DFT results

Q: What does DFT (r2SCAN) give for rhombohedral CdCo4Mg2O7 in R3m, #160?
A: The cell volume V (hexagonal axes, Z = 3) is 517.7 Å³.

Q: What does r2SCAN+rVV10 give for cubic Fe2SiTa in Fm-3m, #225?
A: The cell volume V (Z = 4) is 197.0 Å³.

Q: What does DFT (r2SCAN) give for tetragonal AuC2Na in P4/mmm, #123?
A: The cell volume V is 71.96 Å³, the number of formula units Z is 1 and the volume per atom is 17.99 Å³.

Task: estimate the DFT-PBEsol result for orthorhombic FeHHf in Pmma, #51.
Answer: cell volume V (Z = 2) 64.87 Å³

Q: What does vdW-DF3-opt2 give for tetragonal AgPd2Zn in P4/mmm, #123?
A: The cell volume V is 59.95 Å³ and the number of formula units Z is 1.

Q: What does PET-OMAD-S (machine-learned potential) give for orthorhombic HfO4W in Cmmm, #65?
A: The cell volume V is 141.8 Å³, the number of atoms in the cell is 12 and the volume per atom is 11.81 Å³.

Q: What does r2SCAN+rVV10 give for rhombohedral CoFe3MnSc in R3m, #160?
A: The cell volume V (hexagonal axes, 18 atoms) is 242.6 Å³.

Q: What does DFT (r2SCAN) give for tetragonal AsCuS2Sc2 in I-4m2, #119?
A: The cell volume V (Z = 2) is 277.7 Å³ and the volume per atom is 23.14 Å³.

Q: What does DFT (r2SCAN) give for double perovskite Ba2ErO6Ru?
A: The cell volume V is 574.4 Å³ and the number of formula units Z is 4.

Q: What does DFT (r2SCAN) give for tetragonal AlMo5W4 in P4/mmm, #123?
A: The cell volume V (Z = 1) is 156.6 Å³.

Q: What does DFT-PBE give for tetragonal MgN2 in I4/mmm, #139?
A: The cell volume V (6 atoms) is 60.81 Å³.

Task: estimate the optB86b-vdW result for trigonal SeTl2 in P-3m1, #164.
Answer: cell volume V 96.40 Å³ and number of formula units Z 1